DFT results

When C15 HfV$_{2}$ is calculated with rev-vdW-DF2, the unit cell volume (24 atoms) is 381.8 Å³.
We ran r2SCAN on rhombohedral potassium iodate and found that its volume of the conventional unit cell (hexagonal axes) is 267.3 Å³ and its number of formula units Z is 3.
We ran r2SCAN on Hf$_{3}$MnBe$_{5}$ [P-62m] and found that its unit cell volume is 123.2 Å³ and its number of atoms in the cell is 9.
When Li$_{10}$Be$_{2}$O$_{7}$ [P-1] is calculated with PBE, the conventional cell volume is 161.3 Å³ and the number of formula units Z is 1.
When MoGa$_{6}$Al$_{7}$Sb$_{6}$As$_{7}$Se [P1] is calculated with r²SCAN+rVV10, the cell volume (Z = 1) is 716.2 Å³.
We ran r2SCAN on TiGeO4 [I-4m2] and found that its unit cell volume (12 atoms) is 132.4 Å³.
When Sr$_{2}$HfTiO$_{6}$ [I4/m] is calculated with PBEsol, the conventional cell volume is 252.2 Å³, the number of formula units Z is 2 and the volume per atom is 12.61 Å³.
We ran PBEsol on ordered Si$_{0.875}$Ge$_{0.125}$ [P-43m] and found that its cell volume V is 162.8 Å³ and its number of atoms in the cell is 8.